First-principles data

When Ti2Fe2RhIrGa2 (No. 115) is calculated with r2SCAN, the ΔE_hull is 50 meV per atom, the E_coh is 5.22 eV/atom, the total density of states (TDOS) at EF is 0.03 per eV per atom, the unrenormalised electronic heat capacity coefficient is 0.48 mJ/(mol K²), the density is 10.14 g/cm3 and the formation energy with SOC is -0.594 eV/atom.

We ran PBEsol+DMFT on the (001) surface of NiCuTe (P4/nmm) (17.3 Å film) and found that its electronic specific-heat coefficient γ is 4.941 mJ/(mol K²).

We ran PBEsol+DMFT on CoPt2Cu2 (No. 164) and found that its electronic specific-heat coefficient γ is 88.15 mJ/(mol K²).

We ran r2SCAN on Ti2MnFe3 (No. 166) and found that its ΔE_hull is 0.0 meV per atom, its E_coh is 4.63 eV/atom, its total density of states (TDOS) at EF is 0.41 per eV per atom, its unrenormalised electronic heat capacity coefficient is 5.76 mJ/(mol K²) and its density is 6.55 g/cm3.

When Ba3InHf2O9 (No. 164) is calculated with r2SCAN, the ΔE_hull is 45 meV per atom, the E_coh is 6.23 eV/atom, the total density of states (TDOS) at EF is 0.50 per eV per atom, the unrenormalised electronic heat capacity coefficient is 17.8 mJ/(mol K²), the density is 7.66 g/cm3 and the formation energy with SOC is -3.104 eV/atom.

We ran r²SCAN, quasi-harmonic to first order, at constant pressure, with the electrons' part, if any on Hf4GeSi3 (P21/m) and found that its constant-pressure heat capacity Cp at 300 K computed with the r2SCAN functional is 183.2 J/(mol K).

We ran harmonic phonons in HSE06 (as a correction to r²SCAN's) on α-La2W2O9 and found that its vibrational entropy at 298 K (HSE06) is 281 J/(mol K), its HSE06 harmonic constant-volume heat capacity CV at 298 K is 246 J/(mol K), its HSE06 ratio of the top to the bottom of the first phonon gap (1 if gapless) is 1.08, its highest zone-centre mode wavenumber from HSE06 neglecting LO/TO splitting is 938 1/cm, its HSE06 most negative phonon frequency (0 if no imaginary modes) is 0 1/cm and its wavenumber of the lowest-lying q = 0 optical phonon at the HSE06 level (negative for an unstable mode) is 69 1/cm. Measurements on it find a standard entropy of 255 J/(mol K).

We ran r2SCAN on Fe2Rh3Al (No. 65) and found that its ΔE_hull is 19 meV per atom, its E_coh is 5.41 eV/atom, its total density of states (TDOS) at EF is 0.57 per eV per atom, its unrenormalised electronic heat capacity coefficient is 8.10 mJ/(mol K²) and its density is 9.29 g/cm3.

We ran r2SCAN on ZrV2Ru5B2 (No. 127) and found that its ΔE_hull is 228 meV per atom, its E_coh is 6.23 eV/atom, its total density of states (TDOS) at EF is 0.25 per eV per atom, its unrenormalised electronic heat capacity coefficient is 5.9 mJ/(mol K²) and its density is 9.24 g/cm3.

When D8m Mo5Si3 is calculated with r2SCAN, the heat capacity Cp at 300 K is 180.8 J/(mol K), the specific heat c at T = 300 K is 0.321 J/g·K and the molar electronic heat capacity Ce is 3.2 J/(mol K). Experimentally, Mo5Si3 (I4/mcm) has a heat capacity of 43.095 cal/(mol K) (298 K).

When W3Cr3B4 (Amm2) is calculated with r2SCAN, the ΔE_hull is 17 meV per atom, the E_coh is 6.26 eV/atom, the total density of states (TDOS) at EF is 0.42 per eV per atom, the unrenormalised electronic heat capacity coefficient is 9.9 mJ/(mol K²), the density is 12.17 g/cm3 and the formation energy with SOC is -0.333 eV/atom.

We ran r2SCAN on Ti8CN2 (No. 12) and found that its ΔE_hull is 100 meV per atom, its E_coh is 5.88 eV/atom, its total density of states (TDOS) at EF is 0.70 per eV per atom, its unrenormalised electronic heat capacity coefficient is 18.1 mJ/(mol K²) and its density is 4.69 g/cm3.

When BaIn2Te4 (No. 125) is calculated with r²SCAN+rVV10, the 50 K vibrational entropy is 71.4 J/(mol K), the 100 K vibrational entropy is 156.8 J/(mol K), the 200 K vibrational entropy is 266.0 J/(mol K), the 298 K vibrational entropy is 333.2 J/(mol K), the 600 K vibrational entropy is 454.3 J/(mol K) and the 1000 K vibrational entropy is 543.2 J/(mol K).

When Mg2Zr2NiPtZn2 (No. 115) is calculated with r2SCAN, the ΔE_hull is 52 meV per atom, the E_coh is 4.01 eV/atom, the total density of states (TDOS) at EF is 0.47 per eV per atom, the unrenormalised electronic heat capacity coefficient is 8.80 mJ/(mol K²), the density is 7.69 g/cm3 and the formation energy with SOC is -0.500 eV/atom.

We ran r2SCAN on Gd2Fe17C3 (No. 166) and found that its ΔE_hull is 37 meV per atom, its E_coh is 5.06 eV/atom, its total density of states (TDOS) at EF is 0.50 per eV per atom, its unrenormalised electronic heat capacity coefficient is 25.7 mJ/(mol K²) and its density is 7.81 g/cm3.

When Zr2MnRh (No. 123) is calculated with r2SCAN, the ΔE_hull is 108 meV per atom, the E_coh is 5.41 eV/atom, the total density of states (TDOS) at EF is 0.92 per eV per atom, the unrenormalised electronic heat capacity coefficient is 8.64 mJ/(mol K²) and the density is 7.92 g/cm3.

When CoIrAg (No. 107) is calculated with PBEsol+DMFT, the electronic specific-heat coefficient γ is 23.361 mJ/(mol K²).

When YIr4B4 (No. 86) is calculated with r2SCAN, the ΔE_hull is 0.0 meV per atom, the E_coh is 7.00 eV/atom, the total density of states (TDOS) at EF is 0.24 per eV per atom, the unrenormalised electronic heat capacity coefficient is 5.22 mJ/(mol K²), the density is 13.07 g/cm3 and the formation energy with SOC is -0.607 eV/atom.

When ZnSe2 (No. 113) is calculated with a learned potential, harmonic, on a structure that the potential relaxed and DFT didn't, the first phononic band gap edge ratio from a machine-learned interatomic potential (upper/lower, 1 when there is no gap) is 1.09, the zero-point energy from a machine-learned potential is 28.7 meV per atom and the MLIP vibrational entropy S_vib at 298 K is 111.3 J/(mol K).

We ran r2SCAN on YSc4Hf (No. 38) and found that its ΔE_hull is 64 meV per atom, its E_coh is 4.37 eV/atom, its total density of states (TDOS) at EF is 1.20 per eV per atom, its unrenormalised electronic heat capacity coefficient is 16.98 mJ/(mol K²), its density is 4.84 g/cm3 and its formation energy with SOC is 0.061 eV/atom.

We ran r2SCAN on Sr2Ag6Ga3 (No. 167) and found that its ΔE_hull is 15 meV per atom, its E_coh is 2.95 eV/atom, its total density of states (TDOS) at EF is 0.27 per eV per atom, its unrenormalised electronic heat capacity coefficient is 6.9 mJ/(mol K²) and its density is 7.40 g/cm3.

We ran PBEsol+DMFT on HfTiTe6 (No. 6) and found that its electronic specific-heat coefficient γ is 5.672 mJ/(mol K²).

We ran r2SCAN on TaNb2Ru5 (No. 55) and found that its ΔE_hull is 0.0 meV per atom, its E_coh is 6.87 eV/atom, its total density of states (TDOS) at EF is 0.36 per eV per atom, its unrenormalised electronic heat capacity coefficient is 6.72 mJ/(mol K²), its density is 11.87 g/cm3 and its formation energy with SOC is -0.334 eV/atom.

We ran PBEsol on Ca3NF3 (Pm-3m) and found that its wavenumber of the lowest-lying optical phonon at the Brillouin zone centre (negative if imaginary) is 139.0 1/cm, its mean electronic dielectric constant ε∞ is 3.439, its linear CTE α_avg (300 K) is 13.05 10⁻⁶/K, its heat-capacity-weighted average of the mode Grüneisen parameters at 300 K is 1.346, its Cp at 300 K is 155.47 J/(mol K) and its S(298.15 K) is 170.80 J/(mol K).

When Cs2MnI6 (No. 225) is calculated with r²SCAN+U+rVV10, the ΔE_hull is 72 meV per atom, the total density of states (TDOS) at EF is 0.55 per eV per atom, the unrenormalised electronic heat capacity coefficient is 11.61 mJ/(mol K²), the density is 4.95 g/cm3 and the formation energy with SOC is -1.055 eV/atom.

We ran r2SCAN on TaW (No. 2) and found that its ΔE_hull is 37 meV per atom, its E_coh is 8.03 eV/atom, its total density of states (TDOS) at EF is 0.75 per eV per atom, its unrenormalised electronic heat capacity coefficient is 3.54 mJ/(mol K²), its density is 18.01 g/cm3 and its formation energy with SOC is -0.067 eV/atom.

We ran r2SCAN on Co2Ni5Cu (Immm) and found that its ΔE_hull is 109 meV per atom, its E_coh is 4.48 eV/atom, its total density of states (TDOS) at EF is 0.87 per eV per atom, its unrenormalised electronic heat capacity coefficient is 16.40 mJ/(mol K²) and its density is 9.10 g/cm3.

We ran r2SCAN on Mg3Pd2Zn3 (No. 63) and found that its ΔE_hull is 106 meV per atom, its E_coh is 2.60 eV/atom, its total density of states (TDOS) at EF is 0.36 per eV per atom, its unrenormalised electronic heat capacity coefficient is 6.72 mJ/(mol K²) and its density is 6.10 g/cm3.

We ran r2SCAN on NiRh2Pd2 (No. 164) and found that its ΔE_hull is 79 meV per atom, its E_coh is 4.68 eV/atom, its total density of states (TDOS) at EF is 1.10 per eV per atom, its unrenormalised electronic heat capacity coefficient is 13.00 mJ/(mol K²) and its density is 11.42 g/cm3.

We ran r2SCAN on HfTi4Os (No. 12) and found that its ΔE_hull is 11 meV per atom, its E_coh is 5.83 eV/atom, its total density of states (TDOS) at EF is 0.78 per eV per atom, its unrenormalised electronic heat capacity coefficient is 11.04 mJ/(mol K²), its density is 9.06 g/cm3 and its formation energy with SOC is -0.291 eV/atom.

When Ga2GeO4F2 (No. 62) is calculated with r2SCAN, the 50 K vibrational entropy is 6.3 J/(mol K), the 100 K vibrational entropy is 31.5 J/(mol K), the 200 K vibrational entropy is 97.2 J/(mol K), the 298 K vibrational entropy is 155.7 J/(mol K), the 600 K vibrational entropy is 288.0 J/(mol K) and the 1000 K vibrational entropy is 396.0 J/(mol K).

We ran PET-MAD, harmonic, at constant volume, on a structure that the potential relaxed and DFT didn't on ScSi3N5 (No. 11) and found that its harmonic phonon heat capacity at 298 K calculated with a machine-learned potential is 130.5 J/(mol K).